Simulation summary

Q: What does r2SCAN+D3 give for BaHfSe3 (barium hafnium selenide) (space group Pnma, no. 62)?
A: The unit cell volume is 541.0 Å³, the number of formula units Z is 4 and the volume per atom is 27.05 Å³.

Q: What does r2SCAN meta-GGA give for Zr2NiAs (zirconium nickel arsenide) (space group P2_1/m, no. 11)?
A: The volume of the unit cell (8 atoms) is 149.0 Å³ and the volume per atom is 18.62 Å³.